DFT results

[DFT (r2SCAN)] orthorhombic Mg3In3Sn2 in Pmmm: mean Bader effective charge Q_B of Mg = 1.45 e, mean Bader effective charge Q_B of In = -0.57 e, mean Bader effective charge Q_B of Sn = -1.32 e
[DFT (r2SCAN)] rhombohedral Sc2Ru3Pt in R-3m (remark: without LO-TO splitting): highest-frequency Γ mode without LO–TO splitting = 296 1/cm
[the bands' velocities (r2SCAN, with PBEsol's spin-orbit correction)] CrB-type HfAl in Cmcm: plasma frequency ω_p (r²SCAN, with any spin-orbit correction) = 4.74 eV
[r2SCAN+DMFT at 600 K with a fixed double counting] NiCoSe4 in Pca21: magnetic-ion contribution to the states at the poorer edge of the DMFT gap (0 if there is no gap or a wide band sets it) = 0.00 %
[WC] hexagonal ScTe in P63/mmc: min. optical phonon freq. at Γ (imag. as negative) = 78.87 1/cm
[DFT (r2SCAN)] Lu5Ni19B6 in P6/mmm: perceptual lightness L* = 83, CIE a* = -2, CIE 1976 b* coordinate = 3, chroma C* = 3
[r2SCAN+U] orthorhombic Ac3PuO7 in Cmcm: magnetization = 0.18 T
[r2SCAN+U+rVV10 shifted to the HSE06 gap] tetragonal Fr2NiBr5 in I4mm: refractive index for 589 nm light polarised normal to the c axis = 1.40, c-axis refractive index at 589 nm = 1.60
[r2SCAN+D3(BJ)] monoclinic MoVSe4 in Pm, free-standing 2D crystal, 1 layer: energy of cleavage = 0.5 J/m^2
[hybrid DFT (HSE06)] Mg4MnSe4Te in I-4: Hill-averaged shear modulus G_H = 16.10 GPa, E_VRH = 43.31 GPa, second-order elastic constant C11 = 64.26 GPa, second-order elastic constant C12 = 35.40 GPa, second-order elastic constant C13 = 40.41 GPa, second-order elastic constant C33 = 58.95 GPa
[r2SCAN + spin-orbit coupling] orthorhombic Sc2GeS4 in Pnma: undoped conductivity σ divided by scattering time τ at 900 K = 0.0014 ×10¹⁸ per Ω m s
[DFT (r2SCAN)] monoclinic Ca5Ni4 in C2/m: single-crystal elastic constant C11 = 41.9 GPa, single-crystal elastic constant C12 = 37.3 GPa, single-crystal elastic constant C13 = 26.3 GPa, single-crystal elastic constant C22 = 72.1 GPa, single-crystal elastic constant C23 = 33.4 GPa, single-crystal elastic constant C33 = 60.5 GPa
[r2SCAN+rVV10] Ca2MgBiSb in Cmc21: rms atomic displacement of calcium per Cartesian direction at 298 K = 0.128 Å, rms atomic displacement of magnesium per Cartesian direction at 298 K = 0.117 Å, rms atomic displacement of bismuth per Cartesian direction at 298 K = 0.120 Å, rms atomic displacement of antimony per Cartesian direction at 298 K = 0.098 Å
[r2SCAN and PBEsol+U] orthorhombic Cu2MnGeS4 in Pmn21: strongest IR peak position = 366 1/cm, band strength A of the most intense IR absorption = 257 km/mol, sum of IR intensities = 1579 km/mol, largest ω_LO among the polar modes = 391 1/cm
[DFT (r2SCAN)] β-CeZnPO: energy above hull (E_hull) = 0.0 meV per atom, crystal binding energy relative to isolated atoms = 4.96 eV/atom, volumetric mass density = 5.84 g/cm³
[DFT (r2SCAN)] orthorhombic BaAu2Al4 in Pnma: mean Bader effective charge Q_B of Ba = 1.22 e, mean Bader effective charge Q_B of Au = -3.06 e, mean Bader effective charge Q_B of Al = 1.23 e